{"formula": "KNdS2", "sg": "R-3m", "case": "chlorine substitutional on sulfur, growth conditions giving the lowest defect formation energy", "xc": "r²SCAN+rVV10 with HSE06 band edges", "formation energy for E_F in the middle of the band gap [eV]": -0.42}
{"formula": "RbFe(SeO4)2", "sg": "P321", "xc": "r²SCAN+U and HSE06", "remark": "has imaginary modes", "optical dielectric constant": 2.91, "refractive index": 1.71, "birefringence Δn": 0.052, "reflectance in the transparent region below the gap": 0.068, "high-frequency polarizability α_∞ [Å³ per formula unit]": 17.9, "largest ω_LO among the polar modes [cm-1]": 971}
{"formula": "Ag2OF", "sg": "Imma", "xc": "DFT-r2SCAN", "n(Ag 4d) per atom summed over filled states": 9.6, "barycentre of the filled part of the Ag 4d band referenced to the Fermi energy [eV]": -3.08, "n(O 2p) per atom summed over filled states": 5.0, "barycentre of the filled part of the O 2p band referenced to the Fermi energy [eV]": -3.68, "n(F 2p) per atom summed over filled states": 5.7, "barycentre of the filled part of the F 2p band referenced to the Fermi energy [eV]": -4.49}
{"formula": "ZrSnO4", "sg": "I-4m2", "case": "hole-type charge carriers", "xc": "r²SCAN+SOC", "S (900 K, doping 1e+18 cm⁻³) [μV K⁻¹]": 913, "S (900 K, doping 1e+19 cm⁻³) [μV K⁻¹]": 715, "S (900 K, doping 1e+20 cm⁻³) [μV K⁻¹]": 517, "S (900 K, doping 1e+21 cm⁻³) [μV K⁻¹]": 322}
{"formula": "NaCuO", "sg": "I4/mmm", "xc": "DFT-r2SCAN", "Fröhlich polaron constant α of conduction electrons": 1.20, "binding energy of the electron polaron [meV]": 48, "polaron mass for electrons [m_e]": 0.83, "average ħω_LO [meV]": 40}
{"formula": "Al2(SeO3)3 (aluminum selenite)", "sg": "P63/m", "case": "(10-10) surface, outermost layer O, subsurface Se and 2 O", "xc": "DFT-r2SCAN", "surface energy per unit area [J m-2]": 0.51}
{"formula": "Ba2InMoO6", "sg": "I4/mmm", "xc": "r²SCAN+U", "absolute value of eQV_zz/h at the indium nucleus [MHz]": 88.0, "highest ν_NQR(In) [MHz]": 14.7, "V_zz(Mo) [×10²¹ V/m²]": 5.76, "electric field gradient asymmetry η at the molybdenum nucleus": 0.00, "absolute value of eQV_zz/h at the molybdenum nucleus [MHz]": 3.06, "highest ν_NQR(Mo) [MHz]": 0.919}
{"formula": "CuNb13O33", "sg": "C2/m", "case": "interstitial H", "xc": "r²SCAN with HSE06 band edges", "remark": "By its imaginary polar vibration the perfect crystal would distort at 0 K, and these numbers are for the undistorted form", "donor ionization energy (+1/0) [eV]": 0.00}